DFT results

BaPd6Sn4 (P-6m2) by r2SCAN => conventional cell volume 221.6 Å³, number of atoms in the cell 11, volume per atom 20.15 Å³
As3Ga2AlN6 (Cm) by PBE => conventional cell volume (24 atoms) 338.6 Å³, volume per atom 14.11 Å³
Rb5SiAs3 (Pnma) by r2SCAN+rVV10 => conventional cell volume (36 atoms) 1217 Å³
matlockite-type BaFBr by r2SCAN => conventional cell volume 152.5 Å³, number of formula units Z 2
Si2GeSn (P3m1) by PET-MAD-S 1.6 (machine-learned potential) => conventional cell volume 194.5 Å³, number of formula units Z 2, volume per atom 24.31 Å³
CsHf3Te2 (P4/mmm) by r2SCAN+rVV10 => conventional cell volume 161.5 Å³, number of formula units Z 1
C16H26Cl4N2O8Pt (P-1) by r2SCAN+rVV10 => conventional cell volume 543.8 Å³, number of atoms in the cell 57
4H-germanium by PBE => conventional cell volume (8 atoms) 191.6 Å³
Hf2PSe2 (R-3m) by rVV10 => conventional cell volume (hexagonal axes, Z = 3) 336.9 Å³
zincite (zinc oxide) by optB86b-vdW => conventional cell volume (4 atoms) 48.38 Å³
AlGa3P4 (P-43m) by PBE => conventional cell volume 166.6 Å³, number of atoms in the cell 8
RbPbTlBr6 (P312) by r2SCAN => conventional cell volume 363.6 Å³, number of atoms in the cell 9
FePtNi (P3m1) by EAM (force field) => conventional cell volume 36.40 Å³, number of atoms in the cell 3
ZrSnF6 (P2/c) by r2SCAN+rVV10 => conventional cell volume 214.9 Å³, number of atoms in the cell 16
Ti2MnRh2AuAl2 (P-4m2) by r2SCAN+rVV10 => conventional cell volume (Z = 1) 112.4 Å³
Hf2In2C (R-3m) by r2SCAN => conventional cell volume (hexagonal axes, 15 atoms) 291.6 Å³
Hf2Zn3Al3 (Pmmm) by r2SCAN => conventional cell volume 129.7 Å³, number of atoms in the cell 8
La2Te2S (Pnma) by r2SCAN+rVV10 => conventional cell volume 635.2 Å³, number of atoms in the cell 20
boron nitride (Fm-3m) by LDA => conventional cell volume (8 atoms) 41.61 Å³
MoFeSi (Cmcm) by r2SCAN+rVV10 => conventional cell volume (Z = 8) 295.0 Å³
Ir5Pt3 (P4/mmm) by PET-MAD-S 1.6 (machine-learned potential) => conventional cell volume (Z = 1) 117.0 Å³
Ba2LaSbO6 (C2/m) by r2SCAN => conventional cell volume 323.2 Å³, number of formula units Z 2, volume per atom 16.16 Å³
half-Heusler zirconium nickel tin by PBE => conventional cell volume 232.6 Å³, number of atoms in the cell 12
LiAgIn2S4 (Pc) by r2SCAN+rVV10 => conventional cell volume (16 atoms) 373.9 Å³